Simulation summary

Task: estimate the r²SCAN result for ThAuSi (P-6m2).
Answer: states at the Fermi level 0.76 per eV per atom

Task: estimate the r²SCAN result for MnRu2Ir5 (I4/mmm).
Answer: states at the Fermi level 0.78 per eV per atom

Q: What does r²SCAN give for Co4 Mn1 Si2 V1 (No. 166)?
A: The states at the Fermi level is 0.43 per eV per atom.

Task: estimate the r²SCAN result for Au2 Ca1 Cu1 In3 Y2 (No. 38).
Answer: states at the Fermi level 0.45 per eV per atom

Task: estimate the r²SCAN result for ScCo2Ga (Fm-3m).
Answer: states at the Fermi level 0.42 per eV per atom

Task: estimate the r²SCAN result for Cu2 In1 Pt3 (No. 65).
Answer: states at the Fermi level 0.32 per eV per atom

Task: estimate the r²SCAN result for C4 Fe1 La2 (No. 72).
Answer: states at the Fermi level 0.39 per eV per atom

Task: estimate the r²SCAN result for Ba2 In1 Pt2 Sn3 (No. 8).
Answer: states at the Fermi level 0.37 per eV per atom

Task: estimate the r²SCAN result for Au4 Cu1 In2 La1 (No. 166).
Answer: states at the Fermi level 0.35 per eV per atom

Q: What does r²SCAN give for Au2 In8 Rh3 (No. 65)?
A: The states at the Fermi level is 0.37 per eV per atom.

Q: What does r²SCAN give for Pt1 Si1 Th1 (No. 109)?
A: The states at the Fermi level is 0.71 per eV per atom.

Q: What does r²SCAN give for Au9 Sr2 Zn3 (No. 21)?
A: The states at the Fermi level is 0.25 per eV per atom.